Calculated properties

CaTiF₆ (R-3) by r2SCAN+rVV10 => E_f -3.9 eV/atom